| formula | space group | theory | remark | result |
|---|---|---|---|---|
| Sn2Ca | P6_3mc, hexagonal | r²SCAN+rVV10 | - | total spin moment 0.00 μB/formula unit |
| Th2CoC2 | I4/mmm | DFT-r2SCAN | - | net moment 0.00 μB/formula unit |
| NaCl-type BaTe | - | DFT-HSE06 | - | net moment 0.00 μB/formula unit |
| Ti3Pb2Ba2O10 | Fmm2, orthorhombic | r²SCAN+rVV10 | - | total spin moment per formula unit 0.00 μB |
| Li2Na2CsCl5 | Amm2, orthorhombic | DFT-r2SCAN | - | total spin moment 0.00 μB per formula unit |
| GaNi4Ge | Cmcm, orthorhombic | DFT-r2SCAN | - | magnetic moment per formula unit 0.00 μB |
| NiMnTe2 | R3m, rhombohedral | DFT (LDA) | another spin order may be lower | net magnetic moment per f.u. 3.30 Bohr magnetons |
| V2RhPd5 | Pbam | DFT-r2SCAN | - | total magnetic moment 0.00 μB per formula unit |
| Cs2MnFeC6N6 | Fm-3m, cubic | DFT-r2SCAN | - | magnetic moment 5.00 μB per formula unit |
| K2Sb4O11 | C2/m | DFT-HSE06 | - | total magnetic moment 0.00 μB per formula unit |
| Ti2Te2S | R-3m, rhombohedral | r²SCAN+rVV10 | - | total spin moment per formula unit 0.00 μB |
| Sn3VS7Se | P3m1, trigonal | TM | another spin order may be lower | total spin moment 1.00 μB/formula unit |
| Al2TiScO6 | R3, rhombohedral | DFT-PBEsol | another spin order may be lower | magnetic moment 1.0 μB/formula unit |
| ScFeLa2O6 | P4/mmm, tetragonal | AM05 | another spin order may be lower | magnetic moment 2.49 μB per formula unit |
| PtIr7 | R-3m, rhombohedral | r²SCAN+rVV10 | - | total spin moment 0.00 μB/formula unit |
| Ti2CoO4 | Fd-3m, cubic | MS2 | another spin order may be lower | total magnetic moment 1.00 μB/formula unit |
| Nd3Ni2In2Sn5 | Cmmm | DFT-r2SCAN | 4f moments left out | magnetic moment 0.00 μB per formula unit |
| ZrTiRu2Te2 | P-4m2 | DFT-r2SCAN | - | net moment 0.00 μB/formula unit |
| Co2MnTaAs2 | P2_1/m, monoclinic | DFT-PBE | - | total magnetic moment per formula unit 0.00 μB |
| WYO4 | P-1, triclinic | r²SCANh | - | magnetic moment 0.00 μB per formula unit |
| Bi2Ge2Se5 | P-3m1, trigonal | r²SCAN+D4 | - | total spin moment 0.00 μB/formula unit |
| Zr2TiMoGa2 | Immm | DFT-r2SCAN | - | total spin moment per formula unit 0.00 μB |
| YRbTe2 | P6_3/mmc, hexagonal | DFT-PBE | - | magnetic moment 0.00 μB/formula unit |
| Hf3CaN4 | Pmmm, orthorhombic | r²SCAN+rVV10 | - | total magnetic moment per formula unit 0.00 μB |
| NaFeO3 | R-3 | DFT-r2SCAN | - | net moment 0.00 μB/formula unit |
| Ag7Y2O2IBr7Cl | I4mm, tetragonal | DFT-r2SCAN | - | net magnetic moment per f.u. 0.00 Bohr magnetons |
| RuSrSb2 | Cmcm, orthorhombic | DFT-r2SCAN | - | net magnetic moment per f.u. 0.00 Bohr magnetons |
| BiSe2 | C2/m, monoclinic | optB86b-vdW | - | net magnetic moment 0.00 μB/formula unit |
| MoRhGeAs | Pmn21 | DFT-r2SCAN | - | total magnetic moment per formula unit 1.61 μB |
| HgAgNO3 | P2_1/m, monoclinic | HSE06+D3 | - | net magnetic moment per f.u. 0.00 Bohr magnetons |
| Co4Pt5Cd | P4/mmm | DFT-r2SCAN | another spin order may be lower | magnetic moment 9.99 μB/formula unit |
| Pt2MnLi | P4/mmm, tetragonal | DFT-r2SCAN | - | magnetic moment per formula unit 0.00 μB |